{"formula": "Na4H3Cl", "sg": "Pm-3m", "xc": "PET-OMAD-S (machine-learned potential)", "G_Hill [GPa]": 16.45, "Young's modulus E in the Hill approximation [GPa]": 40.04, "max. Γ phonon freq. (computed cell) [cm⁻¹]": 648.3, "alloy formation enthalpy from the Fm-3m parent compounds NaCl and NaH [meV/atom]": 62.98, "VRH Poisson's ratio": 0.217, "polycrystalline longitudinal sound velocity [km/s]": 5.403}
{"formula": "ordered Mg0.75Zn0.25O", "sg": "Pm-3m", "xc": "PBEsol", "G_Hill [GPa]": 110.1, "Young's modulus E in the Hill approximation [GPa]": 270.2, "relative energy E_rel (reference: R-3m structure) [meV/atom]": -5.01}
{"formula": "NaLuS2", "sg": "C2/m", "xc": "PBEsol", "G_Hill [GPa]": 34.58, "Young's modulus E in the Hill approximation [GPa]": 84.81, "max. Γ phonon freq. (computed cell) [cm⁻¹]": 283.4, "VRH Poisson's ratio": 0.226, "polycrystalline longitudinal sound velocity [km/s]": 4.360, "shear sound speed (polycrystalline) [km/s]": 2.594}
{"formula": "ε-ZrH2", "case": "external pressure of 10 GPa", "xc": "PET-OMAD-S (machine-learned potential)", "G_Hill [GPa]": 35.60, "Young's modulus E in the Hill approximation [GPa]": 99.68, "elastic constant C11 [GPa]": 247.0, "elastic constant C12 [GPa]": 131.8, "elastic constant C13 [GPa]": 143.1, "elastic constant C33 [GPa]": 182.7}